compound & space group & theory & result \\
\hline
NaNbO$_{2}$ & #160 & PET-OMat-S (machine-learned potential) & wavenumber of the lowest-lying optical phonon at the Brillouin zone centre (negative if imaginary) 158.5 cm⁻¹; direction-averaged lattice contribution to the thermal conductivity at 300 K 20.88 W/mK; κ$_{L}$ perpendicular to c at 300 K 27.95 W/mK; c-axis phonon thermal conductivity κ$_{ph}$ at T = 300 K 6.748 W/mK; mean phonon thermal conductivity κ$_{ph}$ at 300 K, excluding phonon-isotope scattering 20.89 W/mK \\
Nb$_{3}$W$_{2}$ & #166 & PET-OMAD-S (machine-learned potential) & wavenumber of the lowest-lying optical phonon at the Brillouin zone centre (negative if imaginary) 132.9 cm⁻¹ \\
Ba$_{2}$Al$_{2}$O$_{5}$ & #12 & PET-OMAD-S (machine-learned potential) & wavenumber of the lowest-lying optical phonon at the Brillouin zone centre (negative if imaginary) 68.24 cm⁻¹; direction-averaged lattice contribution to the thermal conductivity at 300 K 3.193 W/mK; mean phonon thermal conductivity κ$_{ph}$ at 300 K, excluding phonon-isotope scattering 3.198 W/mK \\
RbNa2Sc3Te6 & Cm & r²SCAN & wavenumber of the lowest-lying optical phonon at the Brillouin zone centre (negative if imaginary) 65.86 cm⁻¹ \\